Ba2HfTiO6 (P4mm) was studied in DFT (r2SCAN), where its root-mean-square displacement of Ba along one axis at 0 K equals 0.035 Å, its root-mean-square displacement of Hf along one axis at 0 K equals 0.027 Å, its root-mean-square displacement of Ti along one axis at 0 K equals 0.038 Å and its root-mean-square displacement of O along one axis at 0 K equals 0.058 Å.
ScBiO$_{3}$ (R$\bar{3}$, No. 148) was studied in DFT (r2SCAN), where its root-mean-square displacement of Bi along one axis at 0 K equals 0.033 Å, its root-mean-square displacement of Sc along one axis at 0 K equals 0.041 Å and its root-mean-square displacement of O along one axis at 0 K equals 0.060 Å.
Sr$_{6}$TeSe$_{5}$ (C2/m, No. 12) was studied in r²SCAN+rVV10, where its root-mean-square displacement of Sr along one axis at 0 K equals 0.044 Å, its root-mean-square displacement of Te along one axis at 0 K equals 0.039 Å and its root-mean-square displacement of Se along one axis at 0 K equals 0.045 Å.
Nd3Si2O8Cl (C2/c) was studied in DFT (r2SCAN), where its root-mean-square displacement of Nd along one axis at 0 K equals 0.033 Å, its root-mean-square displacement of Si along one axis at 0 K equals 0.040 Å, its root-mean-square displacement of O along one axis at 0 K equals 0.056 Å and its root-mean-square displacement of Cl along one axis at 0 K equals 0.066 Å.
L12 Pd$_{3}$Sc (Pm$\bar{3}$m, No. 221) was studied in DFT (r2SCAN), where its root-mean-square displacement of Sc along one axis at 0 K equals 0.047 Å and its root-mean-square displacement of Pd along one axis at 0 K equals 0.037 Å.
LiPF$_{6}$ (R$\bar{3}$, No. 148) was studied in DFT (r2SCAN), where its root-mean-square displacement of Li along one axis at 0 K equals 0.094 Å, its root-mean-square displacement of P along one axis at 0 K equals 0.044 Å and its root-mean-square displacement of F along one axis at 0 K equals 0.064 Å.
Within DFT (r2SCAN), breathing pyrochlore Cr$_{4}$InCuSe$_{8}$ is found to have a root-mean-square displacement of Cu along one axis at 0 K of 0.051 Å, a root-mean-square displacement of In along one axis at 0 K of 0.038 Å, a root-mean-square displacement of Cr along one axis at 0 K of 0.042 Å and a root-mean-square displacement of Se along one axis at 0 K of 0.040 Å.
Within DFT (r2SCAN), SnBi$_{3}$Ag$_{3}$S$_{8}$ (R$\bar{3}$m, No. 166) is found to have a root-mean-square displacement of Ag along one axis at 0 K of 0.052 Å, a root-mean-square displacement of Bi along one axis at 0 K of 0.037 Å, a root-mean-square displacement of Sn along one axis at 0 K of 0.039 Å and a root-mean-square displacement of S along one axis at 0 K of 0.058 Å.
Dy$_{2}$EuS$_{4}$ (Pnma, No. 62) was studied in DFT (r2SCAN), where its root-mean-square displacement of Eu along one axis at 0 K equals 0.039 Å, its root-mean-square displacement of Dy along one axis at 0 K equals 0.035 Å and its root-mean-square displacement of S along one axis at 0 K equals 0.052 Å.
post-perovskite PtCaO$_{3}$ was studied in DFT (r2SCAN), where its root-mean-square displacement of Ca along one axis at 0 K equals 0.045 Å, its root-mean-square displacement of Pt along one axis at 0 K equals 0.024 Å and its root-mean-square displacement of O along one axis at 0 K equals 0.051 Å.
Within DFT (r2SCAN), ZnP$_{3}$O$_{9}$ (Cc, No. 9) is found to have a root-mean-square displacement of Zn along one axis at 0 K of 0.045 Å, a root-mean-square displacement of P along one axis at 0 K of 0.045 Å and a root-mean-square displacement of O along one axis at 0 K of 0.064 Å.
Within r²SCAN+U, β-FeNaO$_{2}$ is found to have a root-mean-square displacement of Na along one axis at 0 K of 0.065 Å, a root-mean-square displacement of Fe along one axis at 0 K of 0.042 Å and a root-mean-square displacement of O along one axis at 0 K of 0.061 Å.